{"formula": "KYNiCl6", "sg": "P312, trigonal", "xc": "HSE06", "remark": "another spin order may be lower", "magnetic moment per formula unit [μB]": 2.00}
{"formula": "Mn3CoN", "sg": "R3m, rhombohedral", "xc": "LDA", "magnetic moment per formula unit [μB]": 0.00}
{"formula": "Cs2Sc3F11", "sg": "Pmmm, orthorhombic", "xc": "r2SCAN", "magnetic moment per formula unit [μB]": 0.00}
{"formula": "TiAu2Zn", "sg": "P4/mmm, tetragonal", "xc": "r2SCAN", "magnetic moment per formula unit [μB]": 0.00}
{"formula": "Cr3Au5", "sg": "Cmmm, orthorhombic", "xc": "PBEsol", "remark": "not the ground state", "magnetic moment per formula unit [μB]": 12.09}
{"formula": "BaReO3", "sg": "Pm-3m, cubic", "xc": "HSE06", "magnetic moment per formula unit [μB]": 0.00}
{"formula": "Ba8Co5Ge7O28", "sg": "P1", "xc": "r2SCAN+U", "remark": "the magnetic order is undecided", "magnetic moment per formula unit [μB]": 3.00}
{"formula": "YSn2", "sg": "Cmcm, orthorhombic", "xc": "r2SCAN", "magnetic moment per formula unit [μB]": 0.00}